Simulation summary

Calculations on Na2Ga2Se3Te (P3m1) with PBE+D3(BJ) yield a conventional cell volume of 197.1 Å³ and a number of formula units Z of 1. Calculations on Tb$_{3}$Al (Pm$\bar{3}$m, No. 221) with DFT-PBE yield a unit cell volume of 106.4 Å³ and a number of formula units Z of 1.